Computed values

We ran DFT-LDA on Ba2PSbSe6 (Fm-3m) and found that its conventional cell volume is 1057 Å³ and its number of formula units Z is 4.
We ran r2SCAN+U on NaCu2CmF8 (I422) and found that its conventional cell volume (24 atoms) is 309.1 Å³.